Calculated properties

KNbWO₆ in Imma by DFT (r2SCAN) -> conventional cell volume (Z = 4) 555.1 Å³, volume per atom 15.42 Å³
In4PSb3 in P3m1 by DFT-PBEsol -> unit cell volume 257.7 Å³, number of formula units Z 1
PdCuSnSb in P3m1 by DFT (r2SCAN) -> cell volume V 78.48 Å³, number of atoms in the cell 4, volume per atom 19.62 Å³
CaPbHf2O6 in Imm2 by DFT (r2SCAN) -> volume of the unit cell (Z = 2) 265.9 Å³, volume per atom 13.30 Å³
YInHfTe5 in P31m by r²SCAN+rVV10 -> unit cell volume 805.9 Å³, number of formula units Z 3
InCu5 in P-3m1 by DFT-PBEsol -> cell volume V 80.62 Å³, number of atoms in the cell 6, volume per atom 13.44 Å³
B2 cobalt aluminide in Pm3̄m by PET-MAD-S 1.6 (machine-learned potential) -> unit cell volume (Z = 1) 22.43 Å³, volume per atom 11.22 Å³
NaCoZrSe₃ in P2₁/m by DFT (r2SCAN) -> unit cell volume 271.6 Å³, number of atoms in the cell 12, volume per atom 22.63 Å³
Ga₂RuIr in Fm3̄m by MACE-MPA-0 (machine-learned potential) -> unit cell volume 224.7 Å³, number of atoms in the cell 16
Zn2SeS in P-4m2 by Stillinger-Weber (force field) -> cell volume 85.95 Å³, number of formula units Z 1
WMoP3N in Cm by DFT-PBEsol -> unit cell volume (12 atoms) 155.9 Å³, volume per atom 12.99 Å³
TaSbO5 in I4mm by WC -> cell volume (Z = 2) 263.7 Å³
ordered Ge₀.₂₅Si₀.₇₅ in R3m by DFT (LDA) -> cell volume V (hexagonal axes) 240.8 Å³, number of atoms in the cell 12
K₂Mg₂SbBi in P4mm by PET-OMAD-S (machine-learned potential) -> unit cell volume (6 atoms) 191.7 Å³
CoNi₂B₃ in C2/m by DFT (r2SCAN) -> unit cell volume 187.3 Å³, number of atoms in the cell 24
Ba(OH)2·3H2O in Pnma by r²SCAN+rVV10 -> conventional cell volume 495.0 Å³, number of atoms in the cell 56
Ge2Sb2SeTe4 in Cm by MACE-MPA-0 (machine-learned potential) -> unit-cell volume 565.1 Å³, number of atoms in the cell 18
Al₂Te₂O₉ in R3̄c by DFT (r2SCAN) -> cell volume (hexagonal axes, 78 atoms) 766.0 Å³
CuSn₄ in Ccce by DFT-PBEsol -> unit cell volume 466.8 Å³, number of atoms in the cell 20
CrGeO₃ in P3̄1m by DFT (r2SCAN) -> cell volume V 124.3 Å³, number of formula units Z 2, volume per atom 12.43 Å³
InAl₅Sb₆ in P3m1 by DFT-PBEsol -> conventional cell volume (Z = 1) 360.1 Å³, volume per atom 30.01 Å³
LaYSeS in R3m by PET-MAD-S 1.6 (machine-learned potential) -> conventional cell volume (hexagonal axes, 12 atoms) 297.8 Å³
Pt3Ga2As in Cmcm by DFT (r2SCAN) -> volume of the unit cell (Z = 4) 411.1 Å³, volume per atom 17.13 Å³
Ta2O5 in Pmmn by PET-OMAD-S (machine-learned potential) (remark: doubtful) -> unit cell volume 192.9 Å³, number of atoms in the cell 14